formula, space group, theory, result
YCoNiGa2, I-4m2, r²SCAN, field gradient Vzz (Y) -3.81 ×10²¹ V/m²; field gradient's asymmetry (Y) 0.04; field gradient Vzz (Co) -0.39 ×10²¹ V/m²; field gradient's asymmetry (Co) 0.07; quadrupole coupling size (Co) 3.92 MHz; highest NQR line (Co) 0.839 MHz
V₃(PO₄)₂ (vanadium(II) phosphate), Cmce, r2SCAN+U, largest atomic moment 2.19 μB; magnetisation 0.00 T; lead of parallel spins over the best other order -207 meV per magnetic atom
Ga₂Ac₂S, R-3m, r2SCAN+rVV10, colour CIELAB (L*) 73; colour CIELAB (a*) 0.00; colour CIELAB (b*) 6; colour CIELAB (C*) 6
Nb(100) (Im-3m) on a La₂Sn₂O₇(100) (Fd-3m) substrate, -, r2SCAN+rVV10, shortest distance across 1.99 Å